Ta3V2S8 in C2/m, No. 12 by DFT (r2SCAN) → cell volume V 478.2 Å³, number of formula units Z 2
Ta2Nb5Ru in Pbam, No. 55 by DFT (r2SCAN) → unit cell volume (16 atoms) 277.6 Å³, volume per atom 17.35 Å³